Crystal  Symmetry  Theory  Result
RuMoN₂  No. 166  LDA  conventional cell volume (hexagonal axes, Z = 3) 114.7 Å³
Yb₂Cl₃  No. 12  r2SCAN+rVV10  conventional cell volume 548.8 Å³; number of formula units Z 4
LaRu₂Ge₂  No. 139  r²SCAN  conventional cell volume (10 atoms) 188.2 Å³
LaAgSb₂  No. 129  r2SCAN+rVV10  conventional cell volume (Z = 2) 211.4 Å³
PrRhSi  No. 129  GGA-PBEsol  conventional cell volume 114.2 Å³; number of formula units Z 2
K₄ZnP₂  No. 166  PBEsol+D3(BJ)  conventional cell volume (hexagonal axes) 656.6 Å³; number of atoms in the cell 21
La₄Nd₂O₉  No. 12  r²SCAN  conventional cell volume (30 atoms) 483.6 Å³; volume per atom 16.12 Å³
BaSrCa₂Ni₄Si₄  No. 107  r²SCAN  conventional cell volume 538.3 Å³; number of formula units Z 2
YMnS3  Pnma  r²SCAN  conventional cell volume (20 atoms) 371.8 Å³
Au₄In₂Sb  No. 166  r²SCAN  conventional cell volume (hexagonal axes) 465.5 Å³; number of formula units Z 3; volume per atom 22.17 Å³
MnNi₂  No. 12  r²SCAN  conventional cell volume (24 atoms) 273.1 Å³
ScIrPdB₂  No. 119  r²SCAN  conventional cell volume (Z = 2) 122.3 Å³
NBrCl  P-1  r2SCAN+rVV10  conventional cell volume (6 atoms) 157.8 Å³
AgCuSnTe₃  No. 11  OFR2  conventional cell volume 307.4 Å³; number of formula units Z 2
SiO₂  No. 15  PBE+D3  conventional cell volume 312.0 Å³; number of atoms in the cell 24
PdRh₃Co₆  No. 38  PET-OMat-S (machine-learned potential)  conventional cell volume (20 atoms) 247.8 Å³